Calculated properties

AgScTe2 (C2/m) by derived from AMSET without the carriers' screening of phonons (r2SCAN's bands fitted to HSE06's, with spin-orbit coupling), and from the phonons' Boltzmann equation (r2SCAN) → peak n-type ZT at 900 K with the lattice thermal conductivity scaled from 300 K 1.96
scheelite-type VLuO4 (I4_1/a, #88) by derived from AMSET without the carriers' screening of phonons (r2SCAN's bands fitted to HSE06's, with spin-orbit coupling), and from the phonons' Boltzmann equation (r2SCAN) → peak n-type ZT at 900 K with the lattice thermal conductivity scaled from 300 K 0.1
CdMg2O3 (P-3m1, #164) by derived from AMSET without the carriers' screening of phonons (r2SCAN's bands fitted to HSE06's, with spin-orbit coupling), and from the phonons' Boltzmann equation (r2SCAN) → peak n-type ZT at 900 K with the lattice thermal conductivity scaled from 300 K 0.050